First-principles data

crystal	space group	functional	result
SnAs2O6	P-31m	DFT-HSE06	volume of the unit cell (9 atoms) 111.6 Å³
Co4Hf3V	Im-3m	r²SCAN-L	cell volume 239.8 Å³; number of formula units Z 2
Zr3C2	R-3c	PET-OMAD-S (machine-learned potential)	volume of the conventional unit cell (hexagonal axes, Z = 6) 452.1 Å³
MgHgZnS3	Pmm2	DFT-PBEsol	unit cell volume (Z = 2) 266.8 Å³
Ta3W	Immm	DFT-PBEsol	unit-cell volume 136.8 Å³; number of atoms in the cell 8
Cd4Al6MoO16	I-43m	DFT-r2SCAN	conventional cell volume (54 atoms) 780.8 Å³
LuPdPb	P63mc	DFT-r2SCAN	cell volume 425.0 Å³; number of atoms in the cell 18
CrAsO4	I41md	r²SCAN+U	cell volume 230.4 Å³; number of atoms in the cell 24
cubic Laves phase UIr2	-	SevenNet-l3i5 (machine-learned potential)	volume of the conventional unit cell (24 atoms) 427.8 Å³
NbO2I	P21/m	optB86b-vdW	cell volume V 154.8 Å³; number of formula units Z 2
SiO2	P6322	DFT-PBE	volume of the unit cell 195.4 Å³; number of formula units Z 4
Mg3SbAs5	Cc	DFT-r2SCAN	unit cell volume (36 atoms) 819.6 Å³
HfTa2N	P4/nmm	r²SCAN+D3(BJ)	cell volume (8 atoms) 119.5 Å³
cubic Laves phase NaPt2	-	DFT-PBE	cell volume (Z = 8) 435.4 Å³
barium monoferrite (BaFe2S4)	I4/m	DFT-PBEsol	cell volume 281.9 Å³; number of formula units Z 2
Y3ScO6	R-3	DFT-r2SCAN	cell volume (hexagonal axes) 846.6 Å³; number of atoms in the cell 60
CoCuAl2	R3m	DFT-PBE	cell volume V (hexagonal axes, Z = 3) 161.5 Å³
SnGe2O4	P42/mbc	DFT-r2SCAN	unit cell volume 422.2 Å³; number of atoms in the cell 28
Y3PdAu2	P4/mmm	DFT-r2SCAN	cell volume V 135.1 Å³; number of formula units Z 1
WSiC2	P3m1	PET-OMAD-S (machine-learned potential)	volume of the conventional unit cell 46.07 Å³; number of formula units Z 1
scheelite-type RbReO4	-	DFT-r2SCAN	unit cell volume (24 atoms) 451.0 Å³; volume per atom 18.79 Å³
Rb2MnCl5Br	I4mm	DFT-r2SCAN	unit-cell volume 501.6 Å³; number of formula units Z 2
C6H22B10Ge2	P2/c	r²SCAN+rVV10	unit cell volume 723.2 Å³; number of formula units Z 2
filled skutterudite PrRu4P12	-	vdW-DF3-opt2	cell volume V 527.7 Å³; number of formula units Z 2